Computed values

NdIrPt₂Be₂ (No. 51) by r²SCAN+rVV10 (remark: 4f levels left out) -> calculated band gap 0.0 eV